First-principles data

GaCsAs in P-6m2, No. 187 by DFT (r2SCAN) => cell volume 99.09 Å³, number of atoms in the cell 3
TaNbW2BC in P1 by SG4 => cell volume 158.8 Å³, number of formula units Z 2, volume per atom 13.23 Å³
TiZrSiGe in Pm, No. 6 by DFT (r2SCAN) => cell volume (8 atoms) 134.4 Å³
rock-salt thorium mononitride in Fm-3m, No. 225 by r2SCAN+rVV10 => cell volume (Z = 4) 137.0 Å³
BaVS3 (barium vanadium sulfide) in Cmcm, No. 63 by r2SCAN+U+rVV10 => cell volume (20 atoms) 476.4 Å³
LuLaI6 in R3, No. 146 by hybrid DFT (HSE06) => cell volume (hexagonal axes) 1238 Å³, number of atoms in the cell 24, volume per atom 51.60 Å³
Al2Ga3P5 in I-4m2, No. 119 by DFT (r2SCAN) => cell volume 407.7 Å³, number of atoms in the cell 20
GaInSb2 in P3m1, No. 156 by DFT-PBEsol => cell volume 126.2 Å³, number of atoms in the cell 4, volume per atom 31.54 Å³
Cd2SiS4 in I-4, No. 82 by hybrid DFT (HSE06) => cell volume 329.8 Å³, number of atoms in the cell 14
Na2RbH3 in Immm, No. 71 by MACE-MPA-0 (machine-learned potential) => cell volume (12 atoms) 221.9 Å³
CuAgSiS3 in Cc, No. 9 by r2SCANh => cell volume 463.7 Å³, number of formula units Z 4
RbInBr2 in Amm2 by r2SCAN+rVV10 => cell volume 277.7 Å³, number of formula units Z 2, volume per atom 34.71 Å³